First-principles data

AgCu₃Sr₄ [Pmm2, orthorhombic], -1% uniaxial strain parallel to [100] / CHGNet 0.3.0 (machine-learned potential) / atomic volume: 29.5 Å³/atom